{"formula": "RbTlIrCl6 (rubidium thallium iridium chloride)", "sg": "P312, #149", "xc": "r2SCAN+rVV10", "unit cell volume [Å³]": 279.1, "number of atoms in the cell": 9, "volume per atom [Å³]": 31.01}
{"formula": "PbO (lead oxide)", "sg": "P63mc, #186", "xc": "rev-vdW-DF2", "volume of the unit cell (Z = 2) [Å³]": 86.44}
{"formula": "Cs6Cu2Si2Te7Se", "sg": "Cm, #8", "xc": "r²SCAN", "volume of the unit cell (36 atoms) [Å³]": 1501}
{"formula": "CsCd(NO2)3", "sg": "R3", "xc": "r2SCAN+rVV10", "volume of the conventional unit cell (hexagonal axes, 33 atoms) [Å³]": 471.6}
{"formula": "LaCoNiGa5", "sg": "C2/c", "xc": "PBEsol", "unit cell volume (Z = 4) [Å³]": 526.9}
{"formula": "Co4GeSi3", "sg": "R3, #146", "xc": "r²SCAN", "cell volume (hexagonal axes) [Å³]": 261.2, "number of formula units Z": 3, "volume per atom [Å³]": 10.88}
{"formula": "Ca2GaTaO6", "sg": "I4/m", "xc": "PBEsol", "volume of the unit cell [Å³]": 230.4, "number of formula units Z": 2}
{"formula": "AlVO4 (aluminum vanadium oxide)", "sg": "P2/c, #13", "xc": "SevenNet-l3i5 (machine-learned potential)", "cell volume [Å³]": 114.0, "number of atoms in the cell": 12}